Calculations on C4H6N2Te2Ge (Pmmn) (at 2 GPa) with vdW-DF3-opt1 yield a calculated bandgap energy of 2.0 eV. With r2SCAN, we obtain for NaMnPdO4 (Imma) a mean Mn spin magnetic moment including the spin polarization it induces of 3.95 μ_B. Calculations on ScIn2B2N5 (Cm) (on the lattice of In2AlB2N5) with HSE06 yield a calculated Eg (direct) of 2.704 eV. With r²SCAN+D3(BJ), we obtain for Bi2Ti6P(10-10) (P-62m) (6.3 Å film) a surface energy of 1.6 J/m². Calculations on Cr4VZr (F-43m) with HSE06 yield a calculated bandgap energy of 0.0 eV. With r2SCAN, we obtain for PtRbCsF6 (P-31c) an energy above the convex hull of 58 meV atom⁻¹, an atomisation energy per atom of 3.72 eV atom⁻¹, a volumetric mass density of 4.55 g/cm3 and a formation energy with SOC of -2.356 eV atom⁻¹. Calculations on holes in UO2(OH)2 (Cmce) with HSE06+SOC yield a peak relaxation-time-normalized power factor at room temperature with S at least 100 μV K⁻¹ in absolute value of 5.4 ×10¹⁰ W/(m K² s). Calculations on Sc4As2S3 (P21/m) with r²SCAN+rVV10 yield a volumetric mass density of 3.73 g/cm3, an energy above the convex hull of competing phases of 43 meV atom⁻¹, an atomisation energy per atom of 5.48 eV atom⁻¹ and a N(EF) of 0.01 per eV per atom. Calculations on AuNi4Yb (F-43m) with r2SCAN yield a total DOS at the Fermi energy calculated with SOC of 1.98 per eV per atom. With r²SCAN+U, we obtain for Li3Fe2(PO4)3 (R-3) a mean Li on-site force constant of 67 N/m, a mean Fe on-site force constant of 259 N/m, a mean P on-site force constant of 1002 N/m and a mean O on-site force constant of 343 N/m. With r²SCAN+rVV10, we obtain for the (0001) surface of EuAuSb (P63/mmc) (ending in half a plane of Eu over AuSb) an electron work function of 1.9 eV. With r2SCAN, we obtain for AlMnCa2Se5 (Cmc21) a 3d-projected local density of states at the Fermi level per eV per calcium atom of 0.028, a 3d-projected local density of states at the Fermi level per eV per manganese atom of 0.35, a 3p-projected local density of states at the Fermi level per eV per aluminum atom of 0.015 and a 4p-projected local density of states at the Fermi level per eV per selenium atom of 0.24. With B3LYP+SOC, we obtain for AlGa6PSb6 (Imm2) (-3% biaxial strain in the (001) plane, other dimensions held) a calculated Eg (direct) of 1.338 eV. Calculations on AlNb3As6O24 (R3) with r2SCAN (remark: without LO-TO splitting) yield a highest phonon wavenumber at q = 0 (without LO–TO splitting) of 1050 cm⁻¹. With r2SCAN, we obtain for Zn2Ag2Y (C2/m) a ρλ along the worst axis of 19.8 ×10⁻¹⁶ Ω m². With r²SCAN+U, we obtain for SnCrRbO4 (Pm) a magnetic moment of 0.0 Bohr magnetons per atom. Calculations on MoMn2F7(010) (Cc) with r²SCAN+U yield a surface energy of 0.5 J/m². With PBEsol, we obtain for IrSnSr2O6 (C2/m) a longitudinal wave velocity of the polycrystalline aggregate of 5.394 km/s, a transverse wave speed cT in a polycrystalline solid of 2.354 km/s and a θD from elastic constants of 339.1 K. With r2SCAN, we obtain for W5La36AsO72 (P-1) a volumetric mass density of 6.51 g/cm3, an energy above the convex hull of competing phases of 20 meV atom⁻¹ and an atomisation energy per atom of 6.86 eV atom⁻¹. With r2SCAN, we obtain for Zn6Ga5Al (C2/m) a bulk modulus of 75 GPa. With HSE06, we obtain for a configurationally random alloy of CdZnS (Cd fraction 0.375) (P63mc) a calculated bandgap energy of 2.9 eV. Calculations on AlAu2Sr2 (C2/m) with r2SCAN yield a total DOS at the Fermi energy calculated with SOC of 0.62 per eV per atom. Calculations on Au6PdCa2 (P-3m1) with r2SCAN yield a cell volume per atom of 20 A^3/atom. As measured, CuAlTe2 (I-42d) has a density of 5.5 g/cm³ (chalcopyrite). With r2SCAN, we obtain for chalcopyrite copper aluminum ditelluride a volumetric mass density of 5.24 g/cm3, an energy above the convex hull of competing phases of -37 meV atom⁻¹ and an atomisation energy per atom of 3.43 eV atom⁻¹. When Ag on Al2O3 is measured, the Schottky barrier for electrons is 2.71 eV (film, 77 K, thermally grown AlOx, 2.5 nm, Fowler-Nordheim tunnelling onset). With r²SCAN+rVV10 with HSE06 band edges, we obtain for Fm-3m Ag(100) on C2/m Al2O3(100) (remark: this method failed a lab check: a barrier's change between two metals on one substrate) an n-type SBH of 1.95 eV and a p-type SBH of 4.69 eV. Calculations on ordered FeAs1.5P0.5 (Pm) with r²SCAN shifted to the HSE06 gap yield a RI at 589 nm (along b) of 4.49, a refractive index for 589 nm light polarised at an angle of 3° to the a-axis of 4.74 and a n(589 nm) nearly ⊥ ab of 5.33. Calculations on Ta4Mo (R-3m) with MACE-MPA-0 (machine-learned potential) yield a polycrystalline shear modulus in the Voigt-Reuss-Hill approximation of 55.08 GPa, a VRH-averaged elastic modulus E of 152.7 GPa, a second-order elastic constant C11 of 290.1 GPa, a second-order elastic constant C12 of 182.9 GPa, a second-order elastic constant C13 of 192.5 GPa and a second-order elastic constant C33 of 300.8 GPa. With HSE06, we obtain for Al on Sn's site in CdSnAsP (I212121) a (−1/0) acceptor level above the valence band of 0.03 eV and a (−1/0) acceptor level below the conduction band of 0.72 eV. Calculations on Ta4Ru5Ga (P4/mmm) with r2SCAN yield a Ru–Ga nearest-neighbor distance of 2.65 Å and a Ta–Ru nearest-neighbor distance of 2.67 Å. With r²SCAN+SOC, we obtain for n-type conduction in Al2SiTe (I-42d) a thermopower S with 1e+18 carriers/cm³ at 900 K of -634 μV K⁻¹, a thermopower S with 1e+19 carriers/cm³ at 900 K of -444 μV K⁻¹, a thermopower S with 1e+20 carriers/cm³ at 900 K of -252 μV K⁻¹ and a thermopower S with 1e+21 carriers/cm³ at 900 K of -101 μV K⁻¹. With r2SCAN, we obtain for Co2Nb2TaZr (Fmm2) a 4d-projected local density of states at the Fermi level per eV per zirconium atom of 0.78, a 5d-projected local density of states at the Fermi level per eV per tantalum atom of 0.94, a 4d-projected local density of states at the Fermi level per eV per niobium atom of 0.89 and a 3d-projected local density of states at the Fermi level per eV per cobalt atom of 0.68. Calculations on Au2Rh3Ca8 (Cmmm) with r2SCAN yield a cell volume per atom of 26 A^3/atom.